First-principles data

Compound; Space group; Functional; Unit cell volume [Å³]; Number of atoms in the cell
Co3NiSi8; Pm-3m; GFN1-xTB (tight binding); 166.7; 12